1. orthorhombic NbRb3Se2Te2 (space group Fmm2): HISS unit cell volume 1300 Å³, number of formula units Z 4
2. ZnInIO6 (space group P-31c): r2SCAN+rVV10 volume of the unit cell (Z = 2) 206.8 Å³
3. trigonal Zn2HgCdSe4 (space group P3m1): TM unit cell volume 203.5 Å³, number of formula units Z 1
4. trigonal TeSe2O6 (space group P-3): r2SCAN+rVV10 volume of the conventional unit cell 136.7 Å³, number of atoms in the cell 9, volume per atom 15.19 Å³
5. tetragonal Al3NAs2 (space group I-4m2): PBE+D3(BJ) unit cell volume (Z = 2) 212.4 Å³
6. orthorhombic ZrSc2CoO6 (space group Ibca): r2SCAN+U volume of the unit cell 953.6 Å³, number of atoms in the cell 80, volume per atom 11.92 Å³
7. orthorhombic Ni2Pt (space group Immm): LDA volume of the unit cell (Z = 2) 70.80 Å³
8. C15 Rh2La: HSE unit cell volume 442.3 Å³, number of formula units Z 8, volume per atom 18.43 Å³
9. cubic Zn2MnHf (space group Fm-3m): r²SCAN unit cell volume (16 atoms) 252.2 Å³, volume per atom 15.76 Å³
10. orthorhombic yttrium orthoaluminate (space group Imma): r²SCAN cell volume V 202.4 Å³, number of atoms in the cell 20
11. fluorite-type strontium chloride: PET-OMat-S (machine-learned potential) volume of the unit cell (Z = 4) 349.7 Å³
12. trigonal antimony tribromide (space group P-31m): rVV10 cell volume V 270.1 Å³, number of formula units Z 2, volume per atom 33.76 Å³
13. monoclinic CrCdGeO5 (space group C2/c): PBE+U volume of the unit cell (Z = 4) 392.0 Å³
14. tetragonal Cd4HgTe5 (space group I-4): Stillinger-Weber (force field) unit-cell volume 678.5 Å³, number of formula units Z 2, volume per atom 33.92 Å³
15. triclinic AlAsS3Se (space group P1): GGA-PBEsol unit cell volume (Z = 1) 144.6 Å³, volume per atom 24.11 Å³
16. beta-magnesium silicide: rev-vdW-DF2 unit cell volume 255.2 Å³, number of formula units Z 4
17. triclinic SnAg2SrS3Se (space group P1): HSE cell volume V (Z = 1) 201.3 Å³, volume per atom 25.16 Å³
18. cubic GaKCs2F6 (space group Fm-3m): GGA-PBEsol unit cell volume (Z = 4) 722.4 Å³
19. Y5Sc4 (space group Fmmm): r²SCAN conventional cell volume (Z = 4) 1072 Å³
20. cubic SnIn (space group Pm-3m): SCAN cell volume 53.36 Å³, number of formula units Z 1
21. tetragonal ScLaGe (space group I4/mmm): r2SCAN+rVV10 cell volume 309.1 Å³, number of atoms in the cell 12
22. Ta3WCo2 (space group Fmm2): MS0 unit cell volume (24 atoms) 351.5 Å³, volume per atom 14.65 Å³
23. BaCdSb (space group C2/m): r2SCAN+rVV10 unit cell volume 424.1 Å³, number of atoms in the cell 12
24. trigonal ordered Ga0.5Al0.5N (space group P3m1): RPBE unit cell volume 136.9 Å³, number of atoms in the cell 12